Simulation summary

crystal, space group, theory, result
C15 ZrV₂, Fd3̄m, PET-OMat-S (machine-learned potential), cell volume (24 atoms) 396.8 Å³
Er2Be6O9, C2, PBE, unit-cell volume 323.0 Å³; number of formula units Z 2
hcp elemental cadmium, -, SCAN, cell volume V (2 atoms) 42.90 Å³
In₆NP₂As₃, P3m1, GFN1-xTB (tight binding), unit cell volume (Z = 1) 305.0 Å³
CuScSe2, C2/m, r2SCAN, unit cell volume 332.2 Å³; number of atoms in the cell 16
BaSrTiSnO6, F-43m, LDA, unit cell volume 501.9 Å³; number of formula units Z 4
MgZn₂Te₃, Cmc2₁, r2SCAN, unit cell volume (24 atoms) 727.0 Å³
YNiZn₄, Cmmm, r2SCAN, cell volume 190.0 Å³; number of atoms in the cell 12